Sc2Mg2Zr4Nb2Al9 in R-3m by DFT-r2SCAN => unit cell volume (hexagonal axes) 1052 Å³, number of atoms in the cell 57, volume per atom 18.46 Å³